Simulation summary

r2SCAN predicts that amorphous SiO₂/predominantly crystalline HfO₂ with an oxide layer of 50% cerium and 50% cesium at 3.6×10¹⁴ cations/cm² (remark: a learned potential made the glass; this method failed its lab check) has a ΔVt of -0.886 V, a thickness increase of 1.763 Å and a ΔE per cation vs. crystalline oxide of -0.905 eV. r2SCAN gives an amorphous SiO₂/HfO₂ stack with an oxide layer whose cations are 50% dysprosium and 50% germanium (remark: a learned potential made the glass) a ΔVt of -0.188 V, a thickness increase of 2.62 Å and a ΔE per cation vs. crystalline oxide of 0.099 eV. r2SCAN predicts that amorphous SiO2/HfO2 with an oxide layer of 50% Ba and 50% Y (remark: a learned potential made the glass) has a ΔVt of -1.09 V, a thickness increase of 2.86 Å and a ΔE per cation vs. crystalline oxide of -0.833 eV. r2SCAN gives amorphous SiO2/largely crystalline HfO2 with an oxide layer of 75% Zr and 25% Ga (remark: a learned potential made the glass) a ΔVt of -0.152 V, a thickness increase of 2.529 Å and a ΔE per cation vs. crystalline oxide of 0.383 eV.